Q: What does PET-MAD-S 1.6+D3(BJ) (machine-learned potential) give for hexagonal InTe [P-6m2, #187]?
A: The lowest optical phonon frequency at Γ (imaginary shown as negative) is 18.01 cm^-1.

Task: estimate the PET-OMat-S (machine-learned potential) result for trigonal Mo2ZrCN2 [P3m1, #156].
Answer: lowest optical phonon frequency at Γ (imaginary shown as negative) 81.57 cm^-1

Q: What does DFT (PBEsol) give for rock-salt NaBr [Fm-3m] (-1% uniaxial strain along [001])?
A: The lowest optical phonon frequency at Γ (imaginary shown as negative) is 135.4 cm^-1.

Task: estimate the DFT (PBEsol) result for tetragonal B2NAs [P-4m2, #115] (-0.5% biaxial strain parallel to (110)).
Answer: lowest optical phonon frequency at Γ (imaginary shown as negative) 303.1 cm^-1

When Al0.5Ga0.5As (alloy, F-43m) at ambient pressure is measured, the thermal conductivity is 11 W/(m K) (alloy).
Task: estimate the DFT (PBEsol) result for trigonal GaAlAs2 [P3m1, #156] (at 2 GPa).
Answer: lowest optical phonon frequency at Γ (imaginary shown as negative) 56.52 cm^-1, orientation-averaged phonon thermal conductivity at room temperature 31.61 W/(m K), lattice contribution to the thermal conductivity normal to the c axis at room temperature 34.02 W/(m K) and average κ_L at room temperature (isotopically pure) 32.01 W/(m K)

Q: What does DFT (PBE) give for ZnSe (+2% biaxial strain parallel to (111))?
A: The lowest optical phonon frequency at Γ (imaginary shown as negative) is 182.0 cm^-1.

Task: estimate the CHGNet 0.3.0 (machine-learned potential) result for B2 MgY [Pm-3m] (+2.4% uniaxial strain along [110]).
Answer: lowest optical phonon frequency at Γ (imaginary shown as negative) 144.4 cm^-1

Task: estimate the DFT (LDA) result for hexagonal NaSnAs [P63mc, #186].
Answer: lowest optical phonon frequency at Γ (imaginary shown as negative) 35.46 cm^-1

Task: estimate the SevenNet-l3i5 (machine-learned potential) result for tetragonal RuCuAl4 [I422, #97].
Answer: lowest optical phonon frequency at Γ (imaginary shown as negative) 108.8 cm^-1

Task: estimate the PET-MAD-S 1.6 (machine-learned potential) result for AlB2-type MgB2 [P6/mmm, #191].
Answer: lowest optical phonon frequency at Γ (imaginary shown as negative) 325.6 cm^-1

Task: estimate the DFT (PBEsol) result for tetragonal MgZn2SeTe2 [I-4m2, #119].
Answer: lowest optical phonon frequency at Γ (imaginary shown as negative) 46.00 cm^-1, average ε_∞ 7.386, orientation-averaged phonon thermal conductivity at room temperature 6.981 W/(m K), lattice contribution to the thermal conductivity normal to the c axis at room temperature 8.059 W/(m K), average κ_L at room temperature (isotopically pure) 7.181 W/(m K) and static refractive index n(0) averaged over directions 2.718

Q: What does rev-vdW-DF2 give for 1T-PtSe2 [P-3m1] (+2.25% shear strain between [1-100] and [0001])?
A: The lowest optical phonon frequency at Γ (imaginary shown as negative) is 164.2 cm^-1.

Task: estimate the PET-MAD-S 1.6 (machine-learned potential) result for hexagonal Hg2AsF [P-6m2, #187].
Answer: lowest optical phonon frequency at Γ (imaginary shown as negative) -43.71 cm^-1

Task: estimate the DFT (PBEsol) result for trigonal ZrTaCN [P3m1, #156].
Answer: lowest optical phonon frequency at Γ (imaginary shown as negative) 168.3 cm^-1, basal-plane ρ_e-ph at room temperature 25.85 μΩ cm, phonon contribution to the c-axis resistivity at room temperature 12.35 μΩ cm, EPC constant λ 0.330 and electron mean free path at room temperature 10.90 nm

When unstrained La2O2S (hexagonal, P-3m1) is measured, the thermal conductivity is 0.05 W/(cm K) (single crystal).
Task: estimate the DFT (PBEsol) result for hexagonal La2O2S [P-3m1] (+3% biaxial strain in the (0001) plane).
Answer: lowest optical phonon frequency at Γ (imaginary shown as negative) 102.4 cm^-1, orientation-averaged phonon thermal conductivity at room temperature 7.033 W/(m K), lattice contribution to the thermal conductivity normal to the c axis at room temperature 7.165 W/(m K), lattice thermal conductivity in the c direction at room temperature 6.769 W/(m K) and average κ_L at room temperature (isotopically pure) 7.041 W/(m K)

Q: What does PET-OMAD-S (machine-learned potential) give for SiPSe3 [P21/c]?
A: The lowest optical phonon frequency at Γ (imaginary shown as negative) is 45.72 cm^-1.